Simulation summary

1. Sb4Si3O12 (space group C2): r²SCAN average volume per atom 17.2 Å³ per atom
2. Lu2HfSnS6 (space group R3): r2SCAN+rVV10 average volume per atom 23.5 Å³ per atom